Computed values

artroeite (PbAl(OH)2F3) was studied in r2SCAN+rVV10, where its cell volume (Z = 2) equals 193.7 Å³.
TiNbC2 (space group P4/mmm) was studied in PBEsol, where its cell volume equals 41.95 Å³, its number of atoms in the cell equals 4 and its volume per atom equals 10.49 Å³.
Within PET-OMAD-S (machine-learned potential), Ti2C (space group Pbcn) is found to have a cell volume (12 atoms) of 152.6 Å³.
Mg3Zr5 (space group Pmm2) was studied in r2SCAN, where its cell volume (Z = 1) equals 183.9 Å³.
Within HSEsol, MgCd15Zn16Te31S (space group Cm) is found to have a cell volume of 3903 Å³ and a number of atoms in the cell of 128.
Within r2SCAN, Ca2YNbO6 (space group R3) is found to have a cell volume (hexagonal axes) of 410.1 Å³ and a number of formula units Z of 3.
HgCd2SeS2 (space group Imm2) was studied in r2SCAN+rVV10, where its cell volume equals 315.4 Å³, its number of formula units Z equals 2 and its volume per atom equals 26.28 Å³.
Within MACE-MPA-0 (machine-learned potential), Sn4CdSe2Te3 (space group R3m) is found to have a cell volume (hexagonal axes) of 897.9 Å³, a number of formula units Z of 3 and a volume per atom of 29.93 Å³.